Simulation summary

Hf2PbC [P63/mmc] was studied in r²SCAN, where its volumetric mass density equals 13.32 g/cm^3, its formation energy ΔE_cp relative to the most competing phases equals -40 meV atom⁻¹, its cohesive energy per atom equals 6.51 eV/atom and its density of states at the Fermi level equals 0.36 per eV per atom.
RaNiSi [C2/m, monoclinic] was studied in r²SCAN, where its volumetric mass density equals 6.59 g/cm^3, its formation energy ΔE_cp relative to the most competing phases equals 11 meV atom⁻¹, its cohesive energy per atom equals 4.02 eV/atom and its density of states at the Fermi level equals 0.57 per eV per atom.